Computed values

| formula | symmetry | method | coefficient of linear expansion at 300 K averaged over the three principal axes [×10⁻⁶ K⁻¹] | Grüneisen parameter at 300 K | C_p(300 K) [J/(mol K)] | absolute entropy at 298.15 K [J/(mol K)] |
|---|---|---|---|---|---|---|
| B3PN2 | #44 | PET-OMAD-S (machine-learned potential) | 2.440 | 0.748 | 70.26 | 37.944 |
| yttrium phosphide (YP) | #225 | PBEsol | 8.933 | 1.426 | 45.94 | 54.74 |
| B1 scandium antimonide (ScSb) | - | PBEsol | 11.03 | 1.475 | 48.38 | 71.28 |
| B2 YZn | Pm-3m | PET-OMAD-S (machine-learned potential) | 13.03 | 1.253 | 49.34 | 85.08 |